Task: estimate the rMS-RPBEl result for tetragonal Ba3La (I4/mmm, #139).
Answer: computed E_g 0.00 eV

Task: estimate the HSE result for cubic Li3VS4 (P-43m, #215).
Answer: computed E_g 2.98 eV

Q: What does r²SCAN give for CsTl2AsO4 (Imm2)?
A: The computed E_g is 3.11 eV.

Q: What does r²SCAN give for tetragonal Ta5Ru (P4/mmm, #123)?
A: The computed E_g is 0.00 eV.